Computed values

Eu3LiO4 (space group Pnma); DFT (r2SCAN); net magnetic moment μ 2.5 μ_B/atom
ordered Mg0.2Cd0.4Zn0.4O (space group R3m), -1% biaxial strain parallel to (10-10); DFT (PBEsol); strain-induced change in total energy 1.347 meV per atom; mean biaxial stress (tension positive) -1.590 GPa
ordered Hg0.5Zn0.5S0.75Se0.25 (space group R3m); Stillinger-Weber (force field); K0 76 GPa
ScYO2Se (space group P2_1/m), point defect Mg_Sc, defect formation energy minimized over growth conditions; r2SCAN with HSE06 band edges (remark: further charges may be stable); defect formation energy of the 0 charge state for EF at the valence band edge 1.35 eV; defect formation energy of the -1 charge state for EF at the valence band edge 1.74 eV
ZnPtY2 (space group P4/mmm); MACE-MPA-0 (machine-learned potential); wavenumber of the lowest-lying optical phonon at the Brillouin zone centre (negative if imaginary) 71.86 cm^-1
CaSr2F6 (space group Immm); DFT (r2SCAN); volume 15 Å³ per atom
ordered Rb0.5K0.5PbSb (space group Cm); PET-MAD-S 1.6+D3(BJ) (machine-learned potential); volume 38 Å³ per atom
Ta4Sr2Pb5BaO18 (space group P-6); r2SCAN+rVV10; hole effective mass (harmonic mean over directions) 1.192 m₀; E_mix (ref. Ba3SrTa2O9 and Pb3SrTa2O9, both P63/m) -6.427 meV per atom
NbCaBa2O6 (space group Fm-3m); DFT (r2SCAN); calculated total gap width in the non-metallic spin channel 4.32 eV
PdCo3Fe (space group P-1), P-1 configuration, 75% heteroatomic pairs; MACE-MPA-0 (machine-learned potential); volume 12 Å³ per atom
AlC3NH8Cl2 (space group P-1); r2SCAN+rVV10; 2p orbital population per N atom (occupied states) 4.0; occupied N 2p band center relative to the valence band maximum -3.43 eV; 1s orbital population per H atom (occupied states) 0.7; occupied H 1s band center relative to the valence band maximum -4.17 eV; 3p orbital population per Al atom (occupied states) 0.8; occupied Al 3p band center relative to the valence band maximum -2.64 eV
Ni5Pt3 (space group Cmmm), (001) surface, ending in Ni2Pt2 over Ni3Pt and, on the other side, ending in Ni3Pt over Ni2Pt2; DFT (r2SCAN); average surface energy 2.28 J m⁻²; average tensile surface stress (τ11 + τ22)/2 2.1 N/m